DFT results

PdPTe (space group No. 60) was studied in r²SCAN+rVV10, where its ΔEf equals -0.3 eV/atom.
La5Sn3Br (space group P63/mcm) was studied in r2SCAN, where its ΔEf equals -1.1 eV/atom.
Within r2SCAN, Cu2Pd9Mo (space group No. 123) is found to have a Drude plasma frequency of 3.61 eV, an rms Fermi velocity ⟨v_F²⟩^(1/2) of 2.86 ×10⁵ m/s, a ρ0λ product of 12.6 ×10⁻¹⁶ Ω m², a minimum plasma frequency of 3.23 eV, a highest plasma frequency ωp in any direction of 3.79 eV and a figure of merit ρλ along the optimal transport axis of 12.2 ×10⁻¹⁶ Ω m².
Within r²SCAN+rVV10, CdCl2-type MgCl2 (T/K = 600) is found to have a phononic part of the thermal conductivity for heat flow along the crystallographic a axis of 4.8 W/(m·K), a lattice thermal conductivity κl in the b direction of 4.8 W/(m·K) and a κph ∥ c of 0.70 W/(m·K).
Cd2Au4Na(103) (space group No. 139) was studied in r2SCAN, where its E_surf equals 0.8 J/m^2.
Within r²SCAN+D4, AlKSiO4 (space group No. 82) is found to have a total (electronic + ionic) dielectric constant of 5.
Within r2SCAN, ZnLa5Ge2 (space group No. 140) is found to have a mean Bader effective charge QB of La of 1.00 e, a mean Bader effective charge QB of Zn of -1.73 e and a mean Bader effective charge QB of Ge of -1.63 e.
Within r2SCAN, SnFe5(10-10) (space group No. 164) (14.2 Å thick film) is found to have an E_surf of 2.1 J/m^2.
SbSeBr(001) (space group No. 11) was studied in r²SCAN+D4, where its surface ionization potential (IP) equals 6.0 eV.
Within r²SCAN shifted to the HSE06 gap, Li4CeO4 (space group Cmcm) is found to have an E_onset (direct absorption, α = 1/μm) of 3.92 eV, a calculated excess of the optical onset over the energy gap of 0.22 eV, an E_onset (direct absorption, α = 10/μm) of 4.04 eV, a direct absorption coefficient at 589 nm of 0.00 per μm and an ideal PCE at 0.5 μm absorber thickness (direct transitions only) of 0.3 %.
Ba3Ca2(PO4)3F (space group P63/m) was studied in r2SCAN (remark: has imaginary modes), where its lowest phonon frequency ω_min (imaginary shown as negative) equals -84 1/cm, its highest phonon frequency ω_max equals 1115 1/cm and its highest LO phonon frequency at Γ equals 1115 1/cm.
Negative charge carriers (e⁻) in rhombohedral BiAgSe2 (space group No. 166) was studied in r²SCAN + SOC (remark: The undoped crystal's own electrons and holes change the coefficient by 10 μV/K or more up to 10¹⁸ per cm³ at 300 K, up to 10¹⁹ at 600 K and up to 10²⁰ at 900 K, and the second set's often at heavier doping and lower temperature too. Those values, of which some even have their sign reversed, hang on the gap, and on giving electrons and holes the same relaxation time. r2SCAN usually makes a gap too narrow. HSE06 gives these bands a gap of 0.38 eV), where its largest ratio of power factor to scattering time at room temperature equals 6.0 ×10¹⁰ W/(m K² s), its largest ratio of power factor to scattering time at 600 K equals 28 ×10¹⁰ W/(m K² s) and its largest ratio of power factor to scattering time at 900 K equals 61 ×10¹⁰ W/(m K² s).
Within HSE06, LiRhTe2 (space group R-3m) is found to have a min. optical phonon freq. at Γ (imag. as negative) of 74.30 1/cm.
Within r²SCAN+rVV10, C10H14N4O2 (space group No. 9) is found to have a number of 2p electrons per nitrogen atom in filled states of 3.3 and an occupied N 2p band center relative to the valence band maximum of -4.96 eV.
Within HSE06 + SOC, electrons in CsLaZnTe3 (space group Cmcm) is found to have a Seebeck coefficient S at room temperature and doping concentration 1e+18 cm⁻³ of -496 μV K⁻¹, a Seebeck coefficient S at room temperature and doping concentration 1e+19 cm⁻³ of -302 μV K⁻¹ and a Seebeck coefficient S at room temperature and doping concentration 1e+20 cm⁻³ of -127 μV K⁻¹.
Al2ZnSrS5 (space group No. 33) was studied in r2SCAN, where its V/N equals 23 Å^3/atom.
Na4IrO5 (space group P-1) was studied in r²SCAN shifted to the HSE06 gap, where its static index of refraction (electronic only) equals 2.20, its electronic dielectric constant equals 4.83, its real part of the complex refractive index at 589 nm equals 2.59, its long-wavelength refractive-index anisotropy equals 0.185, its optical birefringence at 589 nm equals 0.334 and its E_onset (direct absorption, α = 1/μm) equals 2.26 eV.
YRhCuAu (space group Pmmm) was studied in r2SCAN, where its Drude plasma frequency equals 3.45 eV, its rms Fermi velocity ⟨v_F²⟩^(1/2) equals 8.30 ×10⁵ m/s, its ρ0λ product equals 35.9 ×10⁻¹⁶ Ω m², its minimum plasma frequency equals 3.32 eV, its highest plasma frequency ωp in any direction equals 3.55 eV and its figure of merit ρλ along the optimal transport axis equals 33.9 ×10⁻¹⁶ Ω m².
tetragonal perovskite TiPbO3(100) (top layer a half layer of PbO, then TiO2, from the bulk band edges) was studied in HSE06, where its E_vac − E_CBM equals 2.5 eV.
NiScP (space group No. 62) was studied in r2SCAN, where its solar-weighted absorptance of an optically thick sample equals 50 %, its visible light transmittance of a 10 nm film equals 23 %, its spectral width of the indefinite-permittivity range equals 0.00 eV and its avg. Im ε_inter for λ from 800 to 2500 nm equals 21.
Within r2SCAN, AlPSeS3 (space group No. 1) (T/K = 600) is found to have a phononic part of the thermal conductivity for heat flow along the crystallographic a axis of 2.7 W/(m·K), a lattice thermal conductivity κl in the b direction of 2.5 W/(m·K) and a κph ∥ c of 3.0 W/(m·K).
AlZnSr6 (space group No. 47) was studied in r2SCAN, where its calculated electronic band gap equals 0.0 eV.
Within r2SCAN, GaMnNi2 (space group No. 12) is found to have a (ρλ)_max (worst transport axis) of 13.9 ×10⁻¹⁶ Ω m² and a current spin polarization of 83 %.
Within r2SCAN, Zr2Ir3Si5 (space group Ibam) is found to have a C_abs/V of a small sphere in water (400–700 nm) of 9.9 μm²/μm³ and a C_abs/V of a small sphere in water (700–1350 nm) of 4.3 μm²/μm³.
CuPd2Pt (space group No. 123) was studied in HSE06, where its calculated electronic band gap equals 0.0 eV.
Negative charge carriers (e⁻) in PbCdCa (space group No. 189) was studied in HSE06 + SOC, where its Seebeck coefficient S at room temperature and doping concentration 1e+18 cm⁻³ equals -29 μV K⁻¹, its Seebeck coefficient S at room temperature and doping concentration 1e+19 cm⁻³ equals -29 μV K⁻¹, its Seebeck coefficient S at room temperature and doping concentration 1e+20 cm⁻³ equals -26 μV K⁻¹ and its Seebeck coefficient S at room temperature and doping concentration 1e+21 cm⁻³ equals -11 μV K⁻¹.
Ga2BeSiN4 (space group No. 121) was studied in mBJ, where its electron effective mass equals 0.34 m₀.
Ag6YF12 (space group No. 148) was studied in r2SCAN, where its ΔEf equals -1.9 eV/atom.
Within r2SCAN, Bi2NiNd5(210) (space group No. 55) is found to have an E_surf of 0.8 J/m^2.
Within r²SCAN+rVV10, C13H10Br2FNO (space group P-1) is found to have a number of 2p electrons per carbon atom in filled states of 2.7, an occupied C 2p band center relative to the valence band maximum of -5.20 eV, a number of 1s electrons per hydrogen atom in filled states of 0.7, an occupied H 1s band center relative to the valence band maximum of -6.12 eV, a number of 2p electrons per oxygen atom in filled states of 4.6 and an occupied O 2p band center relative to the valence band maximum of -3.42 eV.
Within HSE06, RuAgCl6 (space group No. 148) is found to have a calculated electronic band gap of 1.0 eV.
Sn2Se3 (space group R-3m) was studied in r²SCAN+rVV10, where its calculated bandgap in the monolayer limit equals 0.00 eV.